Ca1 In1 Mg1 (space group #62), (0 0 1) surface plane, 17.5 Å thick
functional: r²SCAN+SOC
calculated band gap: 0.00 eV

I6 Na2 Pt1 (space group #148)
functional: r²SCAN+rVV10
energy above hull: 7 meV/atom
cohesive energy: 2.64 eV/atom
density: 5.31 g/cm³
formation energy with spin-orbit coupling: -0.724 eV/atom

Fddd titanium disilicide (111) on P4₂/mnm zinc antimonate (100)
functional: r²SCAN+rVV10
remark: this method failed a lab check: work of separation
work of separation: 2.50 J/m²

Au1 Sb1 Se1 (space group #12)
functional: MACE-MPA-0 (machine-learned potential)
volume: 26.6 Å³ per atom

Br6 Cs1 Li1 Zn2 (space group #15)
functional: r²SCAN+rVV10
field gradient Vzz (Cs): 2.68 ×10²¹ V/m²
field gradient's asymmetry (Cs): 0.21
quadrupole coupling size (Cs): 0.223 MHz
highest NQR line (Cs): 0.048 MHz
field gradient Vzz (Li): -0.13 ×10²¹ V/m²
field gradient's asymmetry (Li): 0.51

Au1 Bi1 O1 Te1 (space group #129)
functional: r2SCAN meta-GGA
remark: has imaginary modes; may be too low, without LO-TO splitting
highest phonon frequency: 440 cm-1

Ag2 Ba1 S2 Se2 Sn1 (space group #5), (001) plane strained biaxially by +1%
functional: r2SCAN meta-GGA
energy relative to the unstrained cell: 0.833 meV/atom
mean in-plane stress, positive in tension: 0.486 GPa

Bi1 Mn1 Se2 (space group #166)
functional: r²SCAN+rVV10
elastic constant (C11): 84.3 GPa
elastic constant (C12): 40.7 GPa
elastic constant (C13): 33.5 GPa
elastic constant (C33): 187 GPa
elastic constant (C44): 4.2 GPa
elastic constant (C14): 3.0 GPa